formula	symmetry	theory	result
orthorhombic GaIn3Ba	Cmcm	r2SCAN	abs(C_Q) for Ga 6.47 MHz; highest NQR transition frequency for Ga 3.41 MHz
CaMg3In4	P4/mmm	r2SCAN	abs(C_Q) for In 42.7 MHz; highest NQR transition frequency for In 6.94 MHz